[r2SCAN and HSE06] CsNi(CN)2Br [I4/mmm, no. 139]: strongest infrared line = 2183 cm-1, strongest infrared line's intensity = 413 km/mol, total infrared intensity = 769 km/mol, highest polar longitudinal frequency = 2188 cm-1
[r²SCAN] Sr2Ag5Zn5 [Pmmm, no. 47]: reflectance (450 nm) = 66 %, reflectance (550 nm) = 75 %, reflectance (633 nm) = 77 %, reflectance (650 nm) = 78 %
[r²SCAN] wurtzite GaN [P63mc], Ca on Ga's site next to interstitial Be: binding energy (positive if they attract) (Ca_Ga(-1) + Be_i(+2) → Ca_Ga–Be_i(+1)) = 1.56 eV
[r²SCAN] LaY2Ag [P4/mmm]: formation energy = -0.13 eV per atom